| crystal | space group | functional | result |
|---|---|---|---|
| Pd$_4$Sc$_3$Y$_2$Si$_6$ | No. 71 | DFT-r2SCAN | states at the Fermi level per eV per atom of its element (Y 4d) 0.35; states at the Fermi level per eV per atom of its element (Sc 3d) 0.58; states at the Fermi level per eV per atom of its element (Pd 4d) 0.12; states at the Fermi level per eV per atom of its element (Si 3p) 0.16 |
| Al$_4$Pd$_3$IrLa$_2$ | No. 115 | DFT-r2SCAN | states at the Fermi level per eV per atom of its element (La 5d) 1.05; states at the Fermi level per eV per atom of its element (La 4f) 0.098; states at the Fermi level per eV per atom of its element (Ir 5d) 0.55; states at the Fermi level per eV per atom of its element (Pd 4d) 0.24; states at the Fermi level per eV per atom of its element (Al 3p) 0.69 |
| Ti2RhPd | P4/mmm | DFT-r2SCAN | states at the Fermi level per eV per atom of its element (Ti 3d) 1.21; states at the Fermi level per eV per atom of its element (Rh 4d) 0.35; states at the Fermi level per eV per atom of its element (Pd 4d) 0.25 |
| In$_3$MgSr$_3$ | No. 12 | DFT-r2SCAN | states at the Fermi level per eV per atom of its element (Sr 4d) 0.62; states at the Fermi level per eV per atom of its element (In 5s) 0.026; states at the Fermi level per eV per atom of its element (In 5p) 1.05 |
| HfZr2Ni2Pd2As4 | Pm | DFT-r2SCAN | states at the Fermi level per eV per atom of its element (Hf 5d) 0.20; states at the Fermi level per eV per atom of its element (Zr 4d) 0.21; states at the Fermi level per eV per atom of its element (Ni 3d) 0.17; states at the Fermi level per eV per atom of its element (Pd 4d) 0.062; states at the Fermi level per eV per atom of its element (As 4s) 0.005; states at the Fermi level per eV per atom of its element (As 4p) 0.064 |
| Pt$_{12}$Mn$_3$Zr | No. 123 | DFT-r2SCAN | states at the Fermi level per eV per atom of its element (Zr 4d) 0.23; states at the Fermi level per eV per atom of its element (Mn 3d) 0.19; states at the Fermi level per eV per atom of its element (Pt 5d) 0.74 |
| C15 ScAl2 | Fd-3m | DFT-r2SCAN | states at the Fermi level per eV per atom of its element (Sc 3d) 1.03; states at the Fermi level per eV per atom of its element (Al 3p) 0.23 |
| In$_2$Rh$_3$Zr | No. 65 | DFT-r2SCAN | states at the Fermi level per eV per atom of its element (Zr 4d) 0.39; states at the Fermi level per eV per atom of its element (Rh 4d) 0.58; states at the Fermi level per eV per atom of its element (In 5s) 0.035; states at the Fermi level per eV per atom of its element (In 5p) 0.26 |
| Mn$_2$La$_3$Ge$_7$ | No. 65 | DFT-r2SCAN | states at the Fermi level per eV per atom of its element (La 5d) 0.61; states at the Fermi level per eV per atom of its element (La 4f) 0.12; states at the Fermi level per eV per atom of its element (Mn 3d) 0.86; states at the Fermi level per eV per atom of its element (Ge 4s) 0.062; states at the Fermi level per eV per atom of its element (Ge 4p) 0.36 |
| ordered Mg$_{0.5}$Zn$_{1.5}$Pd | No. 12 | DFT-r2SCAN | states at the Fermi level per eV per atom of its element (Pd 4d) 0.13; states at the Fermi level per eV per atom of its element (Zn 3d) 0.006 |
| Zr$_5$Y | No. 38 | DFT-r2SCAN | states at the Fermi level per eV per atom of its element (Y 4d) 0.43; states at the Fermi level per eV per atom of its element (Zr 4d) 0.60 |
| CsHgZnF6 | Imma | DFT-r2SCAN | states at the Fermi level per eV per atom of its element (Hg 5d) 0.59; states at the Fermi level per eV per atom of its element (Zn 3d) 0.26; states at the Fermi level per eV per atom of its element (F 2p) 0.27 |